| Compound | Space group | Theory | Formation energy [eV per atom] |
|---|---|---|---|
| InCr2Te4 | Fd-3m | r²SCAN+rVV10 | -0.43 |
| tetragonal In2SbTe | P4/mmm | TM | -0.17 |
| rhombohedral InMoO3 | R3c | r²SCAN+U | -1.90 |
| tetragonal Y2Sc2Ga2O | I4/mmm | r²SCAN | -1.46 |